When Ba5 O4 (I4/m) is calculated with r²SCAN+rVV10, the stiffness coefficient c11 is 90.3 GPa, the stiffness coefficient c12 is 30.0 GPa, the stiffness coefficient c13 is 32.5 GPa, the stiffness coefficient c33 is 98.6 GPa, the stiffness coefficient c44 is 28.8 GPa and the stiffness coefficient c66 is 30.0 GPa.